Calculated properties

compound & symmetry & system & method & result \\
\hline
InGaIrO6 & P-31c & - & r2SCAN+SOC & orbital moments (spins along [120], O) 0.008 μB \\
Ti4AsN2S & P-6m2, no. 187 & - & GGA-PBEsol & lowest optical phonon at the zone centre (negative if imaginary) 145.8 cm⁻¹; resistivity from phonons at 300 K (in the basal plane) 18.13 μΩ cm; resistivity from phonons at 300 K (along c) 21.83 μΩ cm; electron-phonon coupling constant λ 0.286; electrons' mean free path at 300 K 9.104 nm \\
Ir2CuGe & Fm-3m & - & r²SCAN & elastic constant (C11) 358 GPa; elastic constant (C12) 216 GPa; elastic constant (C44) 91.7 GPa \\
ordered Sn0.1Si0.4Ge0.5 & Imm2, no. 44 & - & GGA-PBEsol & formation energy 0.06 eV/atom \\
Cr2Ni5Rh & Immm & - & r²SCAN & nearest neighbours (Cr–Ni) 2.53 Å; nearest neighbours (Cr–Rh) 2.53 Å; nearest neighbours (Ni–Ni) 2.53 Å \\
rubidium hydrogen selenate (RbHSeO4) & P1, no. 1 & - & r²SCAN & bulk modulus 20 GPa \\
Fm-3m Cu(110)/I-42d AgGaSe2(101) & - & - & r2SCAN+rVV10 & shortest distance across 2.40 Å; interface dipole -0.0724 eV \\
LiTl2CuSe4 & I-4, no. 82 & - & r2SCAN+rVV10 & rms displacement at 298 K (Li, c) 0.154 Å; rms displacement at 298 K (Li, perpendicular to c) 0.157 Å; rms displacement at 298 K (Tl, c) 0.136 Å; rms displacement at 298 K (Tl, perpendicular to c) 0.138 Å; rms displacement at 298 K (Cu, c) 0.145 Å; rms displacement at 298 K (Cu, perpendicular to c) 0.146 Å \\
monolayer WSSe (Se side down) on Cu(110) & - & - & r2SCAN+rVV10 & unrelaxed work of separation 0.863 J/m²; spacing 2.36 Å; work function of the contact 4.45 eV \\
hafnium disulphide (HfS2) & P63/mmc, no. 194 & Ce_Hf defect & r2SCAN+rVV10 with HSE06 band edges & emission width at 300 K (hole capture at charge -1) 0.30 eV \\
AgIr4Te8 & F-43m, no. 216 & - & r2SCAN+rVV10 & nearest neighbours (Ir–Te) 2.65 Å; nearest neighbours (Ag–Te) 2.69 Å \\
Pbam Pb3O4(110)/Fd-3m Si(111) stack & - & - & r2SCAN+rVV10 with HSE06 band edges & valence offset (film less substrate) -0.909 eV \\